Calculated properties

RbK4CuO2Se in P4/mmm | r2SCAN+rVV10 | average Rb Bader charge 0.78 e | average K Bader charge 0.79 e | average Cu Bader charge 0.28 e | average O Bader charge -1.34 e | average Se Bader charge -1.53 e
SrCu2TiS4 in I222 | r2SCAN (remark: has imaginary modes; without LO-TO splitting) | ω_max(Γ) 409 1/cm
C7H4CdN4O3 in P21/c | r2SCAN+rVV10 | average QTAIM atomic volume of Cd 16.4 Å3 | average QTAIM atomic volume of C 6.9 Å3 | average QTAIM atomic volume of O 17.0 Å3 | average QTAIM atomic volume of N 13.5 Å3 | average QTAIM atomic volume of H 6.0 Å3
SnSi2 in P2/m, neutral Si-on-Sn antisite defect (SiSn) (next to 2 Si and 2 Sn), simulation box of 24 atoms | HSE06 | calculated maximum gap around the Fermi energy 0.581 eV | calculated HOMO-LUMO gap 0.581 eV
Ba7HfN6 in Pbcn | r2SCAN+rVV10 | volumetric mass density 6.36 g/cm^3 | E_hull (compound itself excluded from the hull) 18 meV per atom | atomization energy per atom 4.59 eV/atom
Y6P2TeS3 in C2/m | r2SCAN | ΔE_f -2.04 eV/atom
Ba2CaSnTe4 in P2/m | r2SCAN+SOC | intrinsic carrier concentration n_i at T = 900 K 5.2e+15 per cm³
Ba3Te4O11 in P-1 | r2SCAN (remark: without LO-TO splitting) | ω_max(Γ) 782 1/cm
Rb3Cu2Cl7 in Ccce | r2SCAN+SOC | Cu orbital moment for magnetization along the b axis 0.028 μ_B | μ_orb of Cu (spins ∥ c) 0.041 μ_B
brownmillerite Sr2ScGaO5, Sr-on-Sc antisite defect (SrSc) | r2SCAN with HSE06 band edges (remark: further charges may be stable) | E_ZPL (electron capture, initial charge 0) 3.42 eV | reorganization energy for electron capture by the q = 0 defect 1.53 eV | avg. phonon energy (e⁻ capture at q = 0) 54 meV | lower limit of the Huang-Rhys parameter for electron capture at q = 0 28.5 | classical nonradiative multiphonon (NMP) barrier for electron capture in charge state 0 0.58 eV | peak emission energy E_em for electron capture at charge 0 (if radiative) 1.89 eV
half-Heusler ThRhSb | r2SCAN+SOC (remark: The undoped crystal's own electrons and holes change the coefficient by 10 μV/K or more up to 10¹⁹ per cm³ at 900 K, and the second set's often at heavier doping and lower temperature too. Those values hang on the gap, and on giving electrons and holes the same relaxation time. HSE06 gives these bands a gap of 1.15 eV) | undoped electrical conductivity over relaxation time at 600 K 0.0028 ×10¹⁸ per Ω m s | undoped electrical conductivity over relaxation time at 900 K 0.10 ×10¹⁸ per Ω m s
FrGe2F5 in I4/mmm | HSE06 | calculated band gap E_g 3.85 eV